Calculated properties

cubic GaV₄Se₈ by HSE06+D3 → conventional cell volume 1032 Å³, number of atoms in the cell 52
wurtzite BP by DFT-r2SCAN → conventional cell volume (4 atoms) 46.69 Å³
RhZr₃₂Te₃₁ (rhodium zirconium telluride) (Cm, monoclinic) by DFT-r2SCAN → conventional cell volume (128 atoms) 3156 Å³, volume per atom 24.66 Å³
body-centered cubic Sn by SevenNet-l3i5 (machine-learned potential) → conventional cell volume (2 atoms) 55.76 Å³